Calculated properties

Q: What does r2SCAN give for Y3BiAl2O9 (P21/c)?
A: The volume of the unit cell is 835.2 Å³ and the number of atoms in the cell is 60.

Task: estimate the HISS+SOC result for AgSn$_2$ (Pnnm).
Answer: unit cell volume 152.5 Å³, number of formula units Z 2 and volume per atom 25.41 Å³

Task: estimate the r2SCAN result for Hf2ZrS (P-6m2).
Answer: conventional cell volume (Z = 1) 82.04 Å³ and volume per atom 20.51 Å³

Task: estimate the OFR2 result for LaZnSi (P$\bar{6}$m2).
Answer: conventional cell volume (3 atoms) 65.98 Å³

Q: What does LDA give for Pd$_2$TiIn (Fm$\bar{3}$m)?
A: The unit cell volume (16 atoms) is 249.9 Å³ and the volume per atom is 15.62 Å³.

Q: What does HSEsol give for BVO$_4$ (I$\bar{4}$)?
A: The volume of the unit cell is 173.4 Å³ and the number of formula units Z is 2.

Q: What does PBEsol give for Ca2HfZrAs4 (P2/m)?
A: The unit cell volume is 176.8 Å³ and the number of formula units Z is 1.

Task: estimate the r2SCAN+U+rVV10 result for Fr4CoO3 (P-1).
Answer: volume of the conventional unit cell 437.1 Å³, number of formula units Z 2 and volume per atom 27.32 Å³

Q: What does PBEsol give for NiCo$_2$Se$_4$ (Fd$\bar{3}$m)?
A: The volume of the conventional unit cell (56 atoms) is 918.5 Å³.

Q: What does PET-OMAD-S (machine-learned potential) give for Mg$_2$AsI (R3m)?
A: The cell volume (hexagonal axes, 12 atoms) is 373.8 Å³.

Task: estimate the vdW-DF-cx result for InSnCl3 (R-3).
Answer: unit cell volume (hexagonal axes, Z = 6) 905.4 Å³

Q: What does PBEsol give for hcp Y (P63/mmc)?
A: The volume of the unit cell (2 atoms) is 62.72 Å³.